DFT results

Crystal & Space group & Case & Functional & Result \\
\hline
orthorhombic Hf₃TeSe & Cmcm & - & HSE06+D3(BJ) & average DOS within approximately ±0.4 eV of the Fermi level 0.295 states/eV per atom; ΔH_mix relative to Hf₃Te₂ (I4/mmm) and Hf₃Se₂ (I4/mmm) 22.05 meV atom⁻¹ \\
rhombohedral Ca₄In₃ & R3̄ & Vac_Ca (q = 0) center (next to 8 Ca and 6 In), 28-atom simulation cell & DFT-PBEsol & average DOS within approximately ±0.4 eV of the Fermi level 0.573 states/eV per atom \\
Ti5ZnGa2 & C2/m & Hg substituting for Zn, 1 in 4 & r2SCAN+D3(BJ) & average DOS within approximately ±0.4 eV of the Fermi level 0.892 states/eV per atom \\
Zr6N2O & Pnnm & - & DFT-HSE06 & average DOS within approximately ±0.4 eV of the Fermi level 0.513 states/eV per atom \\
Nb2RhCo2 & P4/mbm & Ni substituting for Rh, 1 in 6 & DFT-r2SCAN & average DOS within approximately ±0.4 eV of the Fermi level 0.765 states/eV per atom \\
cubic MgZrPtPd & F4̄3m & - & optB86b-vdW & average DOS within approximately ±0.4 eV of the Fermi level 0.616 states/eV per atom \\
La2Ni3IrSn4 & C222 & - & optB88-vdW & average DOS within approximately ±0.4 eV of the Fermi level 0.653 states/eV per atom \\
Zr2PdNiGe4 & Pm & Sb substituting for Ge (next to 3 Ge, 2 Ni, 2 Pd and 2 Zr), 1 in 16 & DFT-PBEsol & average DOS within approximately ±0.4 eV of the Fermi level 0.399 states/eV per atom \\